DFT results

[r²SCAN] Al₄Fe₅Si (P4/mmm, #123), (100) surface, top layer 5 Fe, then Al₄Si: work function Φ = 4.37 eV
[r²SCAN] Ga₃Ti₅ (P6₃/mcm, #193), (0001) surface, top layer Ti₃Ga₃, then 2 Ti: work function Φ = 4.36 eV
[r²SCAN+rVV10] AuBaAs (P6₃/mmc, #194), (101̄0) surface, top layer AuAs, then 2 Ba: work function Φ = 4.49 eV
[r²SCAN] Zn2InGa2 (I4/mmm), (001) surface, ending in half a plane of In over Zn: work function Φ = 4.21 eV
[r²SCAN] Pt₅Ba₈ (Amm2, #38), (031) surface, top layer a half layer of Ba, then Ba and Ba: work function Φ = 2.41 eV
[r²SCAN] Nb₅Sb₄ (I4/m, #87), (100) surface, top layer Sb, then Nb: work function Φ = 4.94 eV
[r²SCAN] Pd2In (Pnma), (001) surface: work function Φ = 4.40 eV
[r²SCAN] Ag₃O (P3̄1m, #162), (0001) surface: work function Φ = 4.71 eV
[r²SCAN] NdGeSi (Imma, #74), (011) surface, top layer Nd, then Si: work function Φ = 2.83 eV
[HSE06] Bi₄Y₅Se (I4/m, #87), (100) surface, 14.5 Å thick film: work function Φ = 3.51 eV
[r²SCAN] TbAuGe (P63mc), (10-12) surface, ending in Ge over Au and 2 Tb: work function Φ = 4.06 eV
[r²SCAN] V₃B₄ (Immm, #71), (112) surface: work function Φ = 4.72 eV
[HSE12s] W₂Ti (I4/mmm, #139), (101) surface, 11.9 Å thick film: work function Φ = 4.00 eV
[r²SCAN] CoPrSi (P4/nmm, #129), (001) surface: work function Φ = 2.30 eV
[r²SCAN] alpha-WB (I41/amd), (101) surface, ending in B over B: work function Φ = 4.85 eV
[r²SCAN] Sc₂PTe (R3̄m, #166), (101̄4) surface: work function Φ = 3.55 eV
[r²SCAN] Sc₄S₃ (Cmmm, #65), (201) surface: work function Φ = 2.86 eV
[BLYP] Au₂VNb₂ (I4/mmm, #139), (001) surface, 22.8 Å thick film: work function Φ = 4.49 eV
[HSE03] AgInBi (F-43m), (110) surface, 12.0 Å film: work function Φ = 4.24 eV
[r²SCAN] LaGeSe (P4/nmm, #129), (110) surface: work function Φ = 3.23 eV
[r²SCAN] β-W, (100) surface, top layer W, then 3 W: work function Φ = 4.27 eV; vs experiment: W (bcc, Im-3m): work function = 4.63 eV (single crystal, (100) face, field emission retarding potential)
[r²SCAN] Ti₂GeSi (Amm2, #38), (111) surface, top layer Si, then Ti: work function Φ = 4.41 eV
[r²SCAN] PtPd₂Co (P4mm, #99), (101) surface, top layer Pd, then Pd and Pt: work function Φ = 4.85 eV
[r²SCAN] Au₂AgPd (P4/mmm, #123), (001) surface, top layer PdAg, then 2 Au: work function Φ = 4.74 eV